Computed values

monoclinic HfO2 (P21/c), Al on Hf's site next to In on Hf's site
functional: HSE06
pair binding energy (positive means attraction) for Al(Hf)¹⁻ + In(Hf)¹⁻ ⇌ (Al(Hf)–In(Hf))²⁻: 0.02 eV

hexagonal BN, B vacancy adjacent to Mg substituting for B
functional: r2SCAN
remark: Mg_B–v_B(-3) may not be converged; Mg_B–v_B can rearrange into a lower defect; v_B can rearrange into a lower defect
pair binding energy (positive means attraction) for Mg(B)¹⁻ + V(B)²⁻ ⇌ (Mg(B)–V(B))³⁻: 0.83 eV

low quartz (SiO2), Li at an interstitial site adjacent to C substituting for O
functional: PBE0
remark: the host may rearrange around C_O–Li_i(+3); C_O–Li_i(+3) may not be converged
pair binding energy (positive means attraction) for C(O)²⁺ + Li(i)¹⁺ ⇌ (C(O)–Li(i))³⁺: -1.69 eV

wurtzite AlN (P63mc), vacancy of N next to interstitial H
functional: HSE06
pair binding energy (positive means attraction) for V(N)¹⁺ + H(i)¹⁻ ⇌ (V(N)–H(i))⁰: 1.46 eV
pair binding energy (positive means attraction) for V(N)⁰ + H(i)¹⁻ ⇌ (V(N)–H(i))¹⁻: 0.94 eV
pair binding energy (positive means attraction) for V(N)¹⁻ + H(i)¹⁻ ⇌ (V(N)–H(i))²⁻: 0.45 eV

cuprite Cu2O, N substituting for O adjacent to Mg substituting for Cu
functional: HSE06
remark: Mg_Cu–N_O(+1) has rearranged away from the named sites
pair binding energy (positive means attraction) for p-type limit, EF = Ev: 0.49 eV

α-Al2O3 (R-3c, rhombohedral), Hf substituting for Al adjacent to C substituting for Al
functional: PBE0
remark: C_Al–Hf_Al(-4) can rearrange into a lower defect; C_Al–Hf_Al(-4) has rearranged away from the named sites; the host may rearrange around C_Al–Hf_Al(-4); C_Al–Hf_Al(-4) may not be converged; the host may rearrange around C_Al(-3)
pair binding energy (positive means attraction) for C(Al)³⁻ + Hf(Al)¹⁻ ⇌ (C(Al)–Hf(Al))⁴⁻: 4.05 eV

4H-SiC (P63mc), As on Si's site next to C on Si's site
functional: HSE06
pair binding energy (positive means attraction) for As(Si)¹⁺ + C(Si)⁰ ⇌ (As(Si)–C(Si))¹⁺: 0.11 eV

monoclinic ZrO2 (P21/c), Si on Zr's site next to Ti on Zr's site
functional: HSE06
pair binding energy (positive means attraction) for EF = Ev + Eg/2: 0.30 eV
pair binding energy (positive means attraction) for neutral pair from neutral constituents: 0.30 eV

GaN, O substituting for N adjacent to Cd substituting for Ga
functional: HSE06
pair binding energy (positive means attraction) for p-type limit, EF = Ev: 0.49 eV
pair binding energy (positive means attraction) for EF = Ev + Eg/2: 0.96 eV
pair binding energy (positive means attraction) for n-type limit, EF = Ec: 0.96 eV
pair binding energy (positive means attraction) for neutral pair from neutral constituents: 3.69 eV

Si, H at an interstitial site adjacent to C at an interstitial site
functional: r2SCAN
pair binding energy (positive means attraction) for C(i)⁰ + H(i)¹⁺ ⇌ (C(i)–H(i))¹⁺: 2.24 eV
pair binding energy (positive means attraction) for C(i)⁰ + H(i)⁰ ⇌ (C(i)–H(i))⁰: 2.55 eV
pair binding energy (positive means attraction) for C(i)⁰ + H(i)¹⁻ ⇌ (C(i)–H(i))¹⁻: 2.23 eV

InGaZnO4 (P2/m, monoclinic), H at an interstitial site adjacent to a Zn vacancy, ordered alloy
functional: HSE06
pair binding energy (positive means attraction) for EF = Ev + Eg/2: 2.33 eV
pair binding energy (positive means attraction) for n-type limit, EF = Ec: 2.33 eV

cubic diamond (C), H at an interstitial site adjacent to substitutional Si
functional: r2SCAN
remark: Si_C–H_i(0) is lower with its parts further apart
pair binding energy (positive means attraction) for Si(C)⁰ + H(i)⁰ ⇌ (Si(C)–H(i))⁰: -0.27 eV

bixbyite In2O3 (Ia-3, cubic), W substituting for In adjacent to Ga substituting for In
functional: PBE0
pair binding energy (positive means attraction) for Ga(In)⁰ + W(In)³⁺ ⇌ (Ga(In)–W(In))³⁺: 0.22 eV

InP, Se substituting for P adjacent to O substituting for P
functional: HSE06
pair binding energy (positive means attraction) for p-type limit, EF = Ev: -0.18 eV
pair binding energy (positive means attraction) for EF = Ev + Eg/2: -0.18 eV

wurtzite ZnO (P63mc), In on Zn's site next to N on O's site
functional: HSE06
remark: the host may rearrange around N_O(+3)
pair binding energy (positive means attraction) for p-type limit, EF = Ev: -1.37 eV

HfZrO4 (Pc, monoclinic), Ta substituting for Hf adjacent to Sr substituting for Hf, ordered alloy
functional: HSE06
remark: the host may rearrange around Sr_Hf–Ta_Hf(+1)
pair binding energy (positive means attraction) for Sr(Hf)⁰ + Ta(Hf)¹⁺ ⇌ (Sr(Hf)–Ta(Hf))¹⁺: 0.26 eV